DFT results

GaIn4Ag3Ba2 in P-4m2, #115 / r2SCAN meta-GGA / unscreened plasma energy of free electrons: 4.47 eV / least unscreened plasma energy over polarisations: 3.14 eV / lowest plasmon: 10.12 eV / plasmonic quality −ε1/ε2 at 633 nm: 0.89 / sunlight absorbed by an opaque piece: 35 % / daylight through a 10 nm film: 38 %
In2Rh3Sb in Cmcm, #63 / r2SCAN meta-GGA / states at the Fermi level per eV per atom of its element (Rh 4d): 0.34 / states at the Fermi level per eV per atom of its element (In 5s): 0.059 / states at the Fermi level per eV per atom of its element (In 5p): 0.19 / states at the Fermi level per eV per atom of its element (Sb 5s): 0.059 / states at the Fermi level per eV per atom of its element (Sb 5p): 0.23
Ti2Bi in I4/mmm / r2SCAN meta-GGA / states at the Fermi level: 0.60 per eV per atom
Ir4Ti4LuGd in P4/nmm, #129, 2/2 SL / MACE-MPA-0 (machine-learned potential) / formation energy: -0.82 eV/atom
La2Pt4AgSb3 in P-4m2 / r2SCAN meta-GGA / states at the Fermi level: 0.38 per eV per atom
CuAu2Y3Mg3 in P-62m, #189 / DFT (PBEsol) (remark: without LO-TO splitting) / highest zone-center phonon frequency: 261 cm-1
BeZnTe2 in P-4m2, #115, holes in the valence band / HSE06 with spin–orbit coupling / Seebeck coefficient at 900 K (doping 1e+18 per cm³): 596 μV/K / Seebeck coefficient at 900 K (doping 1e+19 per cm³): 400 μV/K / Seebeck coefficient at 900 K (doping 1e+20 per cm³): 218 μV/K / Seebeck coefficient at 900 K (doping 1e+21 per cm³): 83 μV/K
Ru(0001) on OsO2(110) (rutile structure) / r2SCAN+rVV10 / spacing: 1.56 Å
SnZn6Ca12 in Im-3, #204 / r2SCAN meta-GGA / interband ε2 (0.5 eV): 98 / interband ε2 (0.75 eV): 33 / interband ε2 (1 eV): 31 / interband ε2 (1.25 eV): 26 / interband ε2 (1.5 eV): 19 / interband ε2 (2 eV): 9.4
SnKS3 in P-1, #2, (001)-plane biaxial strain: -3% / r2SCAN meta-GGA / energy relative to the unstrained cell: 4.906 meV/atom / mean in-plane stress, positive in tension: -0.939 GPa
In3NP2(010) in Imm2, #44, 11.9 Å thick film / HSE06 hybrid DFT (remark: doubtful: it includes the strain energy of another functional's geometry) / surface energy: 0.68 J/m2
SnCr4AgSe8 in F-43m, #216 / r2SCAN meta-GGA / states at the Fermi level: 0.27 per eV per atom